At the r²SCAN level, GaLaNi (Pnma) shows a conventional cell volume (12 atoms) of 235.0 Å³.
According to r²SCAN, FePd4PtP (P4/mmm) has a conventional cell volume (7 atoms) of 103.0 Å³ and a volume per atom of 14.72 Å³.
According to r²SCAN, Al$_{2}$CrFeMg$_{2}$O$_{8}$ (Imm2) (remark: not the ground state) has a conventional cell volume of 277.0 Å³ and a number of formula units Z of 2.
According to r²SCAN+rVV10, Mg$_{2}$Se$_{4}$Sn (Cmmm) has a conventional cell volume (Z = 2) of 326.2 Å³.
According to PBE, Al$_{3}$GeMo$_{3}$Si$_{2}$ (C2) has a conventional cell volume of 264.3 Å³, a number of formula units Z of 2 and a volume per atom of 14.68 Å³.
At the PET-OMAD-S (machine-learned potential) level, GaSbBN3 (P3m1) shows a conventional cell volume of 131.5 Å³, a number of formula units Z of 2 and a volume per atom of 10.96 Å³.
According to PBE, cubic barium zirconium oxide (Pm$\bar{3}$m) has a conventional cell volume (5 atoms) of 75.75 Å³.
According to PBEsol, GeSi$_{2}$ (I4$_{1}$/amd) has a conventional cell volume of 249.7 Å³ and a number of atoms in the cell of 12.